Calculated properties

We ran r2SCAN meta-GGA on Ca3Au2AgTl3 [P-62m] and found that its unit cell volume (Z = 1) is 221.1 Å³ and its volume per atom is 24.56 Å³.
When Ir8Os3Lu5B2 [P-6m2] is calculated with r2SCAN meta-GGA, the unit cell volume (Z = 1) is 287.5 Å³ and the volume per atom is 15.97 Å³.
When Hf5GaLa3Se3S10 [C2/m] is calculated with r2SCAN meta-GGA, the cell volume (88 atoms) is 2085 Å³ and the volume per atom is 23.69 Å³.
When zinc blende CdS [F-43m] is calculated with HSE06 hybrid DFT, the unit cell volume is 203.9 Å³, the number of atoms in the cell is 8 and the volume per atom is 25.49 Å³.